Simulation summary

crystal	space group	case	functional	surface energy [J/m²]	measured
(001)-oriented BiS$_2$ surface	C2/m, #12	-	r2SCAN+rVV10	0.31	-
(100)-oriented half-Heusler FeTiSb surface	-	-	r2SCAN	1.60	-
Hf3CSb	Cmcm	(130) surface	r2SCAN	1.42	-
(100)-oriented PbCdAs$_8$ surface	P$\bar{1}$, #2	-	r2SCAN+rVV10	0.33	-
BaAuGe2	Cmcm	(001) surface, 11.2 Å film	PBEsol	0.79	-
(010)-oriented ZrMg$_2$Se$_4$ surface	Cmmm, #65	-	r2SCAN+rVV10	0.51	-
(100)-oriented Cu$_2$SiSeS$_2$ surface	Imm2, #44	Cu$_2$SiSeS$_2$-terminated, with Cu$_2$SiSeS$_2$ beneath	r2SCAN	0.36	-
Nd3FeO6	Cmc21	(021) surface	r2SCAN	1.26	-
(010)-oriented Mo$_5$CaO$_8$ surface	P2$_1$/c, #14	-	r2SCAN	1.18	-
(131)-oriented La$_2$Sr$_3$O$_6$ surface	C2/m, #12	-	r2SCAN	0.57	-
Sc2ZrO	Cmmm	(021) surface	r2SCAN	1.42	-
(112)-oriented CoPN$_2$ surface	Fdd2, #43	-	r2SCAN	0.95	-
(20$\bar{1}$)-oriented TaOsSr$_2$O$_6$ surface	C2/m, #12	-	r2SCAN	1.49	-
RhHg4	Im-3m	(310) surface	r2SCAN+rVV10	0.94	-
(110)-oriented Ti$_2$ZrHfN$_4$ surface	P4mm, #99	6.6 Å film	PET-MAD-S 1.6 (machine-learned potential)	1.36	-
(011)-oriented Pt$_7$IrMo surface	Fmm2, #42	-	LDA	2.63	-
stishovite (SiO$_2$)	P4$_2$/mnm, #136	(100) face, 8.4 Å film	MACE-MPA-0 (machine-learned potential)	0.98	SiO2 (phase not stated): mean surface energy = 0.287 J/m² (surface free energy in vacuo)
(001)-oriented AlAg surface	Fd$\bar{3}$m, #227	10.0 Å film	LDA	1.29	-
(102)-oriented Hg$_2$CuBSe$_4$ surface	I$\bar{4}$, #82	-	r2SCAN	0.23	-
(211)-oriented Ru$_4$Zr$_3$Sc surface	Im$\bar{3}$m, #229	-	r2SCAN	2.51	-
(101)-oriented RhPrGe$_3$ surface	I4mm, #107	-	r2SCAN	1.15	-
(100)-oriented PdRhNb$_6$ surface	Pm$\bar{3}$, #200	-	r2SCAN	2.54	-
(110)-oriented ZnCu$_2$SiTe$_2$S$_2$ surface	C2, #5	-	r2SCAN	0.32	-
(010)-oriented V$_2$GaO$_5$ surface	P$\bar{1}$, #2	terminated by 2 O, with 2 O and GaVO$_2$ beneath	r2SCAN	1.14	-